Simulation summary

1. K2Cd3SnAs4 (space group Cm): r2SCAN+rVV10 cell volume V (Z = 2) 549.2 Å³
2. Ge4S2SeTe (space group Pm): LDA unit cell volume 173.2 Å³, number of atoms in the cell 8
3. Hf2As3S (space group P4mm): rev-vdW-DF2 unit-cell volume (6 atoms) 112.0 Å³
4. ScNiRuSn (space group F-43m): r²SCAN unit cell volume 252.8 Å³, number of atoms in the cell 16, volume per atom 15.80 Å³
5. CsH3Cd2S2O10 (space group C2/m): GGA-PBEsol conventional cell volume 457.9 Å³, number of atoms in the cell 36, volume per atom 12.72 Å³
6. Bi2LaFeO6 (space group R3): GGA-PBE cell volume (hexagonal axes, Z = 3) 464.4 Å³, volume per atom 15.48 Å³
7. TiNiGe half-Heusler: MACE-MPA-0 (machine-learned potential) unit cell volume (Z = 4) 181.8 Å³
8. Al2Se2Te (space group R-3m): vdW-DF unit cell volume (hexagonal axes) 390.7 Å³, number of atoms in the cell 15
9. Al7N2P2As3 (space group Cm): r2SCAN+rVV10 conventional cell volume (28 atoms) 495.7 Å³
10. LaYO2Te (space group P4/nmm): r2SCAN+rVV10 conventional cell volume 205.2 Å³, number of formula units Z 2, volume per atom 20.52 Å³
11. SiO2 (space group C2221): Vashishta (force field) volume of the conventional unit cell (24 atoms) 344.8 Å³
12. Hf2Ge (space group I4/mcm): GGA-PBEsol unit cell volume (12 atoms) 225.4 Å³
13. YGaCO (space group R-3m): MACE-MPA-0 (machine-learned potential) conventional cell volume (hexagonal axes, 24 atoms) 327.6 Å³
14. orthorhombic CaCl2 (space group Pnnm): HSE unit-cell volume 173.2 Å³, number of formula units Z 2
15. Pd3In3Sn2 (space group R3m): GGA-PBE unit-cell volume (hexagonal axes, Z = 3) 545.8 Å³
16. Y2CrVO8 (space group F222): r2SCAN+U cell volume (Z = 4) 635.5 Å³